{"formula": "R-3c Al2O3(0001) covered by Pnma ThS2(001)", "xc": "r2SCAN+rVV10 with HSE06 band edges", "hole barrier from ThS2 into Al2O3 [eV]": 3.80, "electron barrier from Al2O3 into ThS2 [eV]": -2.75}
{"formula": "Fr3AuCl2", "sg": "#71", "xc": "r2SCAN+rVV10", "Cl-site Vzz [×10²¹ V/m²]": -0.084, "(Vxx − Vyy)/Vzz at the Cl site": 0.91, "magnitude of e²qQ/h at the Cl site [MHz]": 0.166, "highest Cl NQR frequency [MHz]": 0.094}
{"formula": "gamma-TeO2", "sg": "#19", "case": "Li interstitial (Li_{i})", "xc": "r2SCAN with HSE06 band edges", "remark": "further charges may be stable", "ZPL (h⁺ capture at q = 0) [eV]": 3.33, "lattice relaxation energy for hole capture by the 0 charge state [eV]": 1.64, "mean phonon energy of the q → q + 1 hole-capture transition with q = 0 [meV]": 46, "lower-bound Huang-Rhys factor for capture of a hole by the defect with charge 0": 36.0, "classical activation energy for non-radiative capture of a hole by the defect with charge 0 [eV]": 0.43, "luminescence peak if a centre of charge 0 captures a hole radiatively [eV]": 1.69}
{"formula": "Pa-3 ZnSe2(100) covered by P-4m2 CdZnTe2(001) [zincblende (100)]", "xc": "r2SCAN+rVV10 with HSE06 band edges", "hole barrier from CdZnTe2 into ZnSe2 [eV]": 0.22, "electron barrier from ZnSe2 into CdZnTe2 [eV]": 0.10}
{"formula": "Na2TlHgF8", "sg": "#2", "xc": "r2SCAN meta-GGA", "distance to the convex hull [meV per atom]": 21, "cohesive energy [eV/atom]": 3.10, "volumetric mass density [g/cc]": 6.20, "formation enthalpy with spin-orbit coupling [eV/atom]": -2.114}
{"formula": "Mn6O11F", "sg": "Cm", "xc": "r2SCAN+U", "F-site Vzz [×10²¹ V/m²]": -10.8, "(Vxx − Vyy)/Vzz at the F site": 0.30}
{"formula": "Ta2Si", "sg": "#164", "case": "(10-10) in-plane biaxial strain of -2%", "xc": "r2SCAN meta-GGA", "lowest ω_opt(Γ) (< 0 if imaginary) [cm^-1]": 122.7}
{"formula": "Sr3ZnIrO6", "sg": "#15", "xc": "r2SCAN meta-GGA", "effective DOS Nv (T = 300 K) [per cm³]": 6.7e+19, "splitting between the top valence band and the next same-spin band [eV]": 0.26, "E_VBM − E_VBM(opposite spin) [eV]": 0.20}
{"formula": "ordered ScSb0.8As0.2", "sg": "#139", "xc": "r2SCAN meta-GGA", "As-site Vzz [×10²¹ V/m²]": -4.94, "(Vxx − Vyy)/Vzz at the As site": 0.00, "magnitude of e²qQ/h at the As site [MHz]": 37.1, "highest As NQR frequency [MHz]": 18.6}
{"formula": "ZrRh4Ga3", "sg": "#166", "xc": "SCAN", "calculated energy band gap [eV]": 0.0}
{"formula": "BeZnS2", "sg": "#122", "xc": "PET-OMAD-S (machine-learned potential)", "remark": "without LO-TO splitting", "highest-frequency Γ mode without LO–TO splitting [cm^-1]": 567}
{"formula": "In3Te4", "sg": "#166", "case": "(10-14) surface, terminated by Te over In", "xc": "r2SCAN+rVV10", "out-of-plane displacement of outer tellurium atoms (positive away from the slab centre) [angstrom]": 0.57}